{"formula": "ZrPd2Zn", "sg": "Pmmn", "xc": "r²SCAN", "average QTAIM charge of Zr [e]": 1.70, "average QTAIM charge of Pd [e]": -0.88, "average QTAIM charge of Zn [e]": 0.05}
{"formula": "Hg2Mo5O16", "sg": "P2/c", "xc": "r²SCAN", "average QTAIM charge of Hg [e]": 0.75, "average QTAIM charge of Mo [e]": 2.79, "average QTAIM charge of O [e]": -0.97}
{"formula": "Al4Ga2Zn5", "sg": "C2/m, no. 12", "xc": "r²SCAN", "average QTAIM charge of Zn [e]": -0.28, "average QTAIM charge of Ga [e]": -0.19, "average QTAIM charge of Al [e]": 0.45}
{"formula": "Zn2La2Si", "sg": "C2/m, no. 12", "xc": "r²SCAN", "average QTAIM charge of La [e]": 1.31, "average QTAIM charge of Zn [e]": -0.72, "average QTAIM charge of Si [e]": -1.19}
{"formula": "Fe5Al4Si", "sg": "P4/mmm", "xc": "r²SCAN", "average QTAIM charge of Fe [e]": -1.34, "average QTAIM charge of Al [e]": 1.60, "average QTAIM charge of Si [e]": 0.31}
{"formula": "LaMgCu2", "sg": "R-3m", "xc": "r²SCAN", "average QTAIM charge of La [e]": 1.28, "average QTAIM charge of Mg [e]": 1.40, "average QTAIM charge of Cu [e]": -1.34}
{"formula": "Pr7SiBr12", "sg": "R-3, no. 148", "xc": "r2SCAN+rVV10", "average QTAIM charge of Pr [e]": 1.63, "average QTAIM charge of Si [e]": -2.29, "average QTAIM charge of Br [e]": -0.76}
{"formula": "Sr4P2O", "sg": "Cmce, no. 64", "xc": "r2SCAN+rVV10", "average QTAIM charge of Sr [e]": 1.43, "average QTAIM charge of P [e]": -2.09, "average QTAIM charge of O [e]": -1.53}
{"formula": "Zn4Sr", "sg": "Cmcm, no. 63", "xc": "r²SCAN", "average QTAIM charge of Sr [e]": 1.38, "average QTAIM charge of Zn [e]": -0.34}
{"formula": "IrSeCl", "sg": "P3m1, no. 156", "xc": "r2SCAN+rVV10", "average QTAIM charge of Ir [e]": 0.44, "average QTAIM charge of Se [e]": 0.02, "average QTAIM charge of Cl [e]": -0.46}
{"formula": "VMnBr4", "sg": "P2/m, no. 10", "xc": "r2SCAN+U+rVV10", "average QTAIM charge of Mn [e]": 1.35, "average QTAIM charge of V [e]": 1.35, "average QTAIM charge of Br [e]": -0.67}
{"formula": "LuB2C", "sg": "Pbam, no. 55", "xc": "r²SCAN", "average QTAIM charge of Lu [e]": 1.75, "average QTAIM charge of B [e]": 0.39, "average QTAIM charge of C [e]": -2.52}
{"formula": "AlZr5Sc2", "sg": "Amm2, no. 38", "xc": "r²SCAN", "average QTAIM charge of Sc [e]": 1.17, "average QTAIM charge of Zr [e]": -0.20, "average QTAIM charge of Al [e]": -1.33}
{"formula": "C11H9NO4", "sg": "P2_1, no. 4", "xc": "r2SCAN+rVV10", "average QTAIM charge of C [e]": 0.44, "average QTAIM charge of H [e]": 0.14, "average QTAIM charge of O [e]": -1.22, "average QTAIM charge of N [e]": -1.26}
{"formula": "RhCoSb6", "sg": "C2/m, no. 12", "xc": "r²SCAN", "average QTAIM charge of Co [e]": -0.22, "average QTAIM charge of Rh [e]": -0.62, "average QTAIM charge of Sb [e]": 0.14}
{"formula": "CuAgYTe3", "sg": "P2_1/m, no. 11", "xc": "r2SCAN+rVV10", "average QTAIM charge of Ag [e]": 0.26, "average QTAIM charge of Y [e]": 1.80, "average QTAIM charge of Cu [e]": 0.06, "average QTAIM charge of Te [e]": -0.71}
{"formula": "Pt3IrB2", "sg": "C2/m, no. 12", "xc": "r²SCAN", "average QTAIM charge of Ir [e]": -0.28, "average QTAIM charge of Pt [e]": -0.22, "average QTAIM charge of B [e]": 0.47}
{"formula": "NH4ZrSnF7", "sg": "Pmna, no. 53", "xc": "r²SCAN", "average QTAIM charge of N [e]": -1.16, "average QTAIM charge of H [e]": 0.51, "average QTAIM charge of Zr [e]": 2.90, "average QTAIM charge of Sn [e]": 1.62, "average QTAIM charge of F [e]": -0.77}
{"formula": "Ag6MnF12", "sg": "R-3", "xc": "r2SCAN+U", "average QTAIM charge of Ag [e]": 0.99, "average QTAIM charge of Mn [e]": 2.23, "average QTAIM charge of F [e]": -0.68}
{"formula": "AuPt4Ba2As3", "sg": "P-4m2, no. 115", "xc": "r²SCAN", "average QTAIM charge of Ba [e]": 1.34, "average QTAIM charge of Pt [e]": -0.57, "average QTAIM charge of Au [e]": -0.30, "average QTAIM charge of As [e]": -0.03}
{"formula": "GeO2", "sg": "C2/m, no. 12", "xc": "r²SCAN", "average QTAIM charge of Ge [e]": 2.57, "average QTAIM charge of O [e]": -1.28}
{"formula": "Al7Ru5Zr6", "sg": "P6_3/mcm, no. 193", "xc": "r²SCAN", "average QTAIM charge of Zr [e]": 1.38, "average QTAIM charge of Ru [e]": -3.34, "average QTAIM charge of Al [e]": 1.20}
{"formula": "LiZnPO4", "sg": "R3", "xc": "r²SCAN", "average QTAIM charge of Li [e]": 0.90, "average QTAIM charge of Zn [e]": 1.40, "average QTAIM charge of P [e]": 3.88, "average QTAIM charge of O [e]": -1.55}
{"formula": "GaInIrCa", "sg": "C2/m, no. 12", "xc": "r²SCAN", "average QTAIM charge of Ca [e]": 1.39, "average QTAIM charge of Ir [e]": -1.63, "average QTAIM charge of In [e]": 0.11, "average QTAIM charge of Ga [e]": 0.12}